Calculated properties

Within r2SCAN meta-GGA, barium molybdenum nitride (BaMoN3) (C2/m) is found to have a modulus of rigidity (G) of 33.4 GPa, an elastic modulus of 90.8 GPa, a ν of 0.36, a theoretical density of 5.45 g cm⁻³, an incompressibility K of 107 GPa and a universal anisotropy index A^U of 1.4. Within r2SCAN meta-GGA, neutral V_Ta in intermetallic TaW3 (Cmcm) (under tantalum-rich conditions) (remark: ends as W on Ta's site beside a vacancy of W) is found to have an unrelaxed formation energy E_f of 5.28 eV and a ΔM_tot of 0.0 Bohr magnetons. Within HSE06 hybrid DFT, intermetallic V5Ir (Cmmm) is found to have a lowest zone-center optical phonon frequency (negative if imaginary) of 175.2 cm^-1. S_Hg in mercury cadmium sulfide (HgCd2S3) (Cc) was studied in r²SCAN+rVV10 with HSE06 band edges (remark: further charges may be stable), where its 0–0 transition energy for hole capture starting from charge state 0 equals 0.77 eV and its classical barrier ΔE_b for non-radiative hole capture in the 0 charge state equals 0.02 eV. intermetallic LaSc4Pd5 (P4/mmm) was studied in r2SCAN meta-GGA, where its Im ε_inter at ħω = 0.5 eV equals 52, its Im ε_inter at ħω = 0.75 eV equals 54, its Im ε_inter at ħω = 1 eV equals 27, its Im ε_inter at ħω = 1.25 eV equals 18, its Im ε_inter at ħω = 1.5 eV equals 13 and its Im ε_inter at ħω = 2 eV equals 7.8. Hg substituting for Ga (site 3 of 6) in Ga6AlP6As (R3m) (1 in 18) was studied in r2SCAN meta-GGA, where its substitution energy E_sub equals 2.1 eV. Within r2SCAN meta-GGA, Sc6Pd5Cu (Immm) is found to have a bulk resistivity times mean free path along the axis where the product is largest of 10.6 ×10⁻¹⁶ Ω m². nickelous sulfate (Cmcm) was studied in r²SCAN0, where its spin contribution to the Ni magnetic moment equals 1.77 Bohr magnetons. In experiments on NiSO4 (Cmcm), the ordered moment is 2.1 μB (CrVO4 type, for Ni, neutron diffraction).